With r2SCAN, we obtain for IrF₃ [Fd3̄m] a B/G of 1.58, a longitudinal sound velocity of 3.45 km/s, a shear wave velocity of 2.02 km/s, a Debye-averaged speed of sound of 2.24 km/s, a Debye temp. of 259 K and a minimum lattice thermal conductivity κ_min of 0.63 W m-1 K-1. Calculations on V6RhGe [Pm-3] with r2SCAN yield an average volume per atom of 13.3 Å³/atom. Calculations on the (331) surface plane of CuLiTe [F4̄3m] with r2SCAN yield a specific surface energy of 0.58 J m⁻². With r2SCAN, we obtain for Cu₂PdSc₃ [P3̄m1] an electronic DOS at the Fermi energy of 0.64 per eV per atom.